DFT results

According to r2SCAN, mooihoekite (Fe$_9$Cu$_9$S$_{16}$) has a unit cell volume (34 atoms) of 593.3 Å³ and a volume per atom of 17.45 Å³. At the r2SCAN+rVV10 level, rhombohedral In$_2$GaLaO$_6$ (#146) shows a unit cell volume (hexagonal axes) of 374.8 Å³, a number of atoms in the cell of 30 and a volume per atom of 12.49 Å³. At the PBEsol level, tetragonal Ni$_4$Pt$_3$Mn (#123) (remark: not the ground state) shows a unit cell volume (8 atoms) of 100.3 Å³. According to r2SCAN+rVV10, rhombohedral Ni$_2$MgSbO$_6$ (#146) has a unit cell volume (hexagonal axes) of 304.8 Å³ and a number of atoms in the cell of 30. At the r2SCAN level, HfZrSe4 (P-4m2) shows a cell volume V of 143.3 Å³ and a number of formula units Z of 1. According to PBE, rock salt lutetium monotelluride has a cell volume (Z = 4) of 220.5 Å³. At the r2SCAN level, cubic SnInPt (#216) shows a volume of the conventional unit cell of 265.7 Å³ and a number of atoms in the cell of 12. According to r2SCAN, tetragonal Au$_2$ThGe$_2$ (#139) has a unit cell volume (10 atoms) of 204.3 Å³. According to r2SCAN+U, cubic nickel(IV) oxide (#205) has a volume of the conventional unit cell (12 atoms) of 108.8 Å³ and a volume per atom of 9.070 Å³. At the r2SCAN level, cinnabar-type cadmium(II) telluride (#154) shows a unit cell volume of 188.7 Å³ and a number of formula units Z of 3. At the PBE level, monoclinic Hf$_2$S$_3$O (#4) shows a cell volume V of 229.7 Å³, a number of atoms in the cell of 12 and a volume per atom of 19.14 Å³. At the HSE06 level, triclinic AlZn$_3$ (#2) shows a unit cell volume (Z = 1) of 62.73 Å³.